Computed values

Formula; Space group; Method; Modulus of rigidity (G) [GPa]; Modulus of elasticity in tension [GPa]
Sc2GdN3; P-3m1, #164; r²SCAN; 139; 335